Simulation summary

orthorhombic MgIr4B3 (space group Pmmm); r2SCAN; wavelength (dip in reflectance): 550 nm; reflectance (dip in reflectance): 39 %
tetragonal Rh2NbSi (space group P4/mmm); r2SCAN; wavelength (dip in reflectance): 480 nm; reflectance (dip in reflectance): 48 %
tetragonal Cu5InGe (space group P4/mmm); r2SCAN; wavelength (dip in reflectance): 400 nm; reflectance (dip in reflectance): 42 %
tetragonal BaAu2SnSb (space group I-4m2); r2SCAN+rVV10; wavelength (dip in reflectance): 440 nm; reflectance (dip in reflectance): 41 %
orthorhombic Y5Ge2Sb2 (space group Cmce); r2SCAN+rVV10; wavelength (dip in reflectance): 410 nm; reflectance (dip in reflectance): 37 %
triclinic YbVO3 (space group P-1); r2SCAN+U; wavelength (dip in reflectance): 620 nm; reflectance (dip in reflectance): 10 %
trigonal K3Sr(BO3)2 (space group P-3m1); r2SCAN; wavelength (dip in reflectance): 680 nm; reflectance (dip in reflectance): 2 %
hexagonal Y3P2Te (space group P6_3/mmc); r2SCAN+rVV10; wavelength (dip in reflectance): 650 nm; reflectance (dip in reflectance): 24 %
cubic ScRhPdAl (space group F-43m); r2SCAN; wavelength (dip in reflectance): 540 nm; reflectance (dip in reflectance): 32 %
Y3IrGa3Sn2 (space group P-62m); r2SCAN; wavelength (dip in reflectance): 420 nm; reflectance (dip in reflectance): 49 %
cubic Tb2MnGa6 (space group Fm-3m); r2SCAN; wavelength (dip in reflectance): 420 nm; reflectance (dip in reflectance): 52 %
SrMgAg2Sn2 (space group P-3m1); r2SCAN; wavelength (dip in reflectance): 540 nm; reflectance (dip in reflectance): 36 %
cubic V3Mn (space group Pm-3n); r2SCAN; wavelength (dip in reflectance): 420 nm; reflectance (dip in reflectance): 51 %
tetragonal Fe4Ir2InSi (space group P-4m2); r2SCAN; wavelength (dip in reflectance): 460 nm; reflectance (dip in reflectance): 47 %
monoclinic La4Bi3N2 (space group C2/m); r2SCAN+rVV10; wavelength (dip in reflectance): 720 nm; reflectance (dip in reflectance): 28 %
trigonal Sc3Cu2Au (space group P-3m1); r2SCAN; wavelength (dip in reflectance): 480 nm; reflectance (dip in reflectance): 26 %
Ba3PtAu (space group C2/m); r2SCAN; wavelength (dip in reflectance): 500 nm; reflectance (dip in reflectance): 19 %
tetragonal TiNiIrZn (space group I-4m2); r2SCAN; wavelength (dip in reflectance): 410 nm; reflectance (dip in reflectance): 50 %
cubic VCrFeGe (space group F-43m); r2SCAN; wavelength (dip in reflectance): 460 nm; reflectance (dip in reflectance): 58 %
cubic Ba3Mg4Au4 (space group I-43m); r2SCAN; wavelength (dip in reflectance): 520 nm; reflectance (dip in reflectance): 58 %
tetragonal ScHf2InN (space group P4/mmm); r2SCAN; wavelength (dip in reflectance): 720 nm; reflectance (dip in reflectance): 41 %
tetragonal LaZn2Sn2 (space group I4/mmm); r2SCAN; wavelength (dip in reflectance): 600 nm; reflectance (dip in reflectance): 55 %
orthorhombic Fe2Ni (space group Cmcm); r2SCAN; wavelength (dip in reflectance): 390 nm; reflectance (dip in reflectance): 53 %
LuMg2 Laves phase; r2SCAN; wavelength (dip in reflectance): 560 nm; reflectance (dip in reflectance): 47 %
orthorhombic TmCoGe2 (space group Cmcm); r2SCAN; wavelength (dip in reflectance): 520 nm; reflectance (dip in reflectance): 37 %
Y3Pt2Zn4 (space group C2/m); r2SCAN; wavelength (dip in reflectance): 400 nm; reflectance (dip in reflectance): 34 %
Sc6As2SeS3 (space group C2/m); r2SCAN; wavelength (dip in reflectance): 630 nm; reflectance (dip in reflectance): 20 %
rhombohedral TaV2Mo2 (space group R-3m); r2SCAN; wavelength (dip in reflectance): 410 nm; reflectance (dip in reflectance): 54 %
YRh2In (space group P4/mmm); r2SCAN; wavelength (dip in reflectance): 400 nm; reflectance (dip in reflectance): 37 %
Pd5AlP (space group P4/mmm); r2SCAN; wavelength (dip in reflectance): 720 nm; reflectance (dip in reflectance): 61 %
orthorhombic DySnGe (space group Cmcm); r2SCAN; wavelength (dip in reflectance): 460 nm; reflectance (dip in reflectance): 47 %
Y2MgZn3 (space group P-3m1); r2SCAN; wavelength (dip in reflectance): 690 nm; reflectance (dip in reflectance): 51 %